{"formula": "Cs2SrMnF6", "sg": "No. 225", "xc": "a learned potential, quasi-harmonic to first order, on a structure that the potential relaxed and DFT didn't", "MLIP-predicted CLTE at T = 300 K, averaged over the three axes [ppm/°C]": 15.0, "average linear CTE (300–1000 K, MLIP) [ppm/°C]": 16.1, "Grüneisen parameter γ at 300 K (MLIP)": 1.24, "MLIP-predicted isochoric thermal pressure coefficient at 300 K [MPa/K]": 2.57, "MLIP-predicted coefficient of thermal expansion α_a at 300 K [ppm/°C]": 15.0, "linear thermal expansivity parallel to b at T = 300 K (machine-learned force field) [ppm/°C]": 15.0}